Formula	Space group	Case	Theory	Remark	Result	experiment
chalcopyrite zinc silicon arsenide	-	-	r2SCAN meta-GGA	-	formation energy from the elements -0.28 eV/atom	formation enthalpy = -92.9 kJ/mol, or -0.241 eV/atom
Al2AuCuS4	I-4, tetragonal	-	PET-MAD-S 1.6 (machine-learned potential)	-	volume 19.6 Å3/atom	-
Fe6MnGe6	P6/mmm, hexagonal	-	r2SCAN meta-GGA	without LO-TO splitting	maximum zone-center phonon frequency (no LO-TO splitting) 333 cm⁻¹	-
TiS (titanium monosulfide)	P-6m2, hexagonal	-	r2SCAN with spin–orbit coupling	The undoped crystal's own electrons and holes change the coefficient by 10 μV/K or more up to 10²⁰ per cm³ at 300 K, up to 10²¹ at 600 K and up to 10²¹ at 900 K, and the second set's often at heavier doping and lower temperature too. Those values hang on the overlap, and on giving electrons and holes the same relaxation time. r2SCAN can close a real gap. HSE06 gives these bands no gap	undoped Seebeck coefficient at 300 K in the density-of-states scattering model 22 μV K⁻¹; undoped Seebeck coefficient at 600 K in the density-of-states scattering model 33 μV K⁻¹; undoped Seebeck coefficient at 900 K in the density-of-states scattering model 30 μV K⁻¹	-
V6CrSn	Pm-3	-	r2SCAN meta-GGA	-	average spin moment ms per V site including the moments it induces 0.37 Bohr magnetons; average spin moment ms per Cr site including the moments it induces 2.15 Bohr magnetons	-
amorphous Sb0.4Se0.55S0.05	-	-	r2SCAN+rVV10	a learned potential made the glass	ε∞ 10.5; ε(0) 34.7	-
Co3O4(110) on an AlAs(110) substrate	-	-	r2SCAN+rVV10 with HSE06 band edges	-	valence-band offset (Co3O4 minus AlAs) -1.43 eV; conduction-band offset (Co3O4 minus AlAs) -0.21 eV	-
amorphous O0.625Al0.25Hf0.125	-	Ca_{i}, at the VBM, averaged over sites, with fcc calcium as the elemental reference	r2SCAN meta-GGA	the same calculation in HSE06 failed its lab check; a learned potential made the glass	formation energy for q = +2 -6.52 eV; formation energy for q = +1 -2.59 eV; formation energy for q = 0 1.36 eV	-
W3TaSe8	P-6m2, hexagonal	-	r2SCAN meta-GGA	doubtful: it includes the strain energy of another functional's geometry	formation energy from the elements -0.67 eV/atom	-
LaOBr(001) on a Si(100) substrate	-	-	r2SCAN+rVV10 with HSE06 band edges	-	valence-band offset (LaOBr minus Si) -2.99 eV; conduction-band offset (LaOBr minus Si) 0.917 eV	-
Sn2Cu2Mg2Ca	R-3m, rhombohedral	-	r2SCAN meta-GGA	-	formation energy from the elements -0.31 eV/atom	-
Np3HgCs2S8	R3m, rhombohedral	-	r2SCAN+rVV10	-	computed fundamental gap including spin–orbit effects 0.00 eV	-
C8H8Cl2O6	P21/c, monoclinic	-	r2SCAN+rVV10	-	bulk modulus 18 GPa	-
CrSbS4	C2/m, monoclinic	-	r2SCAN+rVV10 shifted to the HSE06 gap	-	computed absorption onset relative to the band gap 0.78 eV; direct absorption edge (α = 10 μm⁻¹) 2.05 eV; α at 589 nm (direct transitions only) 13 per μm; limiting efficiency of a 0.5-micrometre-thick solar cell based on the direct absorption spectrum 15.3 %	-
amorphous Ti51Zr24Nb20La5 oxide	-	-	r2SCAN+rVV10	a learned potential made the glass	mass density 4.622 g/cc; E 108.649 GPa; mean cationic coordination number ⟨CN⟩ 6.031; mean bond length 2.035 Å; ΔE_form -3.314 eV/atom	-
YMn2AsN	Cmcm	-	r2SCAN meta-GGA	-	Mn–N nearest-neighbor distance 1.88 Å; Mn–As nearest-neighbor distance 2.47 Å; Y–N nearest-neighbor distance 2.59 Å	-
AuY3N	Pm-3m, cubic	-	r2SCAN meta-GGA	-	formation energy from the elements -1.10 eV/atom	-
Ga2Pt2ScAg	P-3m1, trigonal	-	r2SCAN-L	-	density of electronic states g(E) within roughly 0.2 eV on either side of the Fermi level 0.384 states/eV per atom	-
BaSrCu2O4	P4/mmm	-	r2SCAN meta-GGA	-	formation energy from the elements -1.87 eV/atom	-
K2Mg3SnP4	C222	-	DFT (PBEsol)	-	elastic-constant Debye temperature TD 232.9 K	-
Ge(100) on BiCuS2(001)	-	-	r2SCAN+rVV10	-	ideal work of separation (W_sep) 1.02 J/m^2; minimum atom–atom distance between film and substrate 2.38 Å; interface dipole potential step ΔV -0.0834 eV	-
Rh2LaAs2	I4/mmm, tetragonal	-	r2SCAN meta-GGA	-	volume 19.1 Å3/atom	-
SnZnCu2TeSe3	Cm, monoclinic	-	r2SCAN+rVV10	-	rigidity modulus 26 GPa; E 68 GPa	-
Nb2Si2CGe3	Cmm2, orthorhombic	-	PET-MAD-S 1.6 (machine-learned potential)	-	wavenumber of the lowest-lying optical phonon at the Brillouin zone centre (negative if imaginary) 36.97 cm⁻¹	-